Simulation summary

According to GW (G₀W₀@r2SCAN), Ba7SrTi8O24 (I4mm) has a quasiparticle renormalization factor Z at the VBM of 0.73, a quasiparticle residue at the bottom of the conduction band of 0.75 and a calculated E<sub>g</sub>^SOC of 3.54 eV.

According to GW (G₀W₀@HSE06), CuAuIn<sub>2</sub>Te<sub>4</sub> (I-4, tetragonal) has a quasiparticle renormalization factor Z at the VBM of 0.75 and a quasiparticle residue at the bottom of the conduction band of 0.77.

According to GW (G₀W₀@r2SCAN), Rb<sub>2</sub>PtAs<sub>2</sub> (Cmcm, orthorhombic) has a quasiparticle renormalization factor Z at the VBM of 0.72 and a quasiparticle residue at the bottom of the conduction band of 0.77.

According to GW (G₀W₀@r2SCAN), Tl2WCl6 (I4/mmm) has a quasiparticle renormalization factor Z at the VBM of 0.76 and a quasiparticle residue at the bottom of the conduction band of 0.75.

At the GW (G₀W₀@r2SCAN) level, Cu<sub>2</sub>InGaTe<sub>4</sub> (I-4, tetragonal) shows a quasiparticle renormalization factor Z at the VBM of 0.72 and a quasiparticle residue at the bottom of the conduction band of 0.77.

At the GW (G₀W₀@r2SCAN) level, LaTi<sub>3</sub>O<sub>7</sub> (P2<sub>1</sub>/m, monoclinic) shows a quasiparticle renormalization factor Z at the VBM of 0.64 and a quasiparticle residue at the bottom of the conduction band of 0.67.

According to GW (G₀W₀@r2SCAN), CuGeON (Pmc2<sub>1</sub>, orthorhombic) has a quasiparticle renormalization factor Z at the VBM of 0.72 and a quasiparticle residue at the bottom of the conduction band of 0.78.

At the GW (G₀W₀@HSE06) level, tetragonal SrCuO<sub>2</sub> shows a quasiparticle renormalization factor Z at the VBM of 0.77 and a quasiparticle residue at the bottom of the conduction band of 0.84.

According to GW (G₀W₀@HSE06), Ag<sub>2</sub>GeTe<sub>2</sub>Se (Cmc2<sub>1</sub>, orthorhombic) has a quasiparticle renormalization factor Z at the VBM of 0.75 and a quasiparticle residue at the bottom of the conduction band of 0.76.